Computed values

According to PBEsol, harmonic, Nd2InGe2 [P4/mbm, #127] has a vibrational contribution to the entropy at T = 298 K from DFT-PBEsol of 205.5 J/(mol K), a lowest phonon frequency at cell-doubling q-points (PBEsol, negative if imaginary) of 46 cm⁻¹, an ω_max(Γ) (PBEsol, no NAC) of 218 cm⁻¹, a mean vibrational frequency calculated with the PBEsol functional of 119 cm⁻¹, an E_ZPE from PBEsol phonons of 22.1 meV atom⁻¹ and a PBEsol first phonon gap edge ratio (upper/lower, 1 if gapless) of 1.11.